monoclinic Zn4Mg2S5N (Cm, #8), two solute atoms near each other by BEEF-vdW (remark: doubtful: it includes the strain energy of another functional's geometry) → defect pairing energy (negative when pairing is favourable) 0.008 eV
monoclinic Cu6As2PS7 (Cc, #9), middle pair by r2SCAN+SOC (remark: doubtful: it includes the strain energy of another functional's geometry) → defect pairing energy (negative when pairing is favourable) -0.003 eV